Simulation summary

formula, space group, functional, V0 (RPA) [Å³/atom]
MgSO3·5H2O, "P-1, No. 2", the RPA on the volume (on r²SCAN's orbitals), 8.67
Cr4Al, "I4/m, No. 87", the RPA on the volume (on r²SCAN's orbitals), 12.70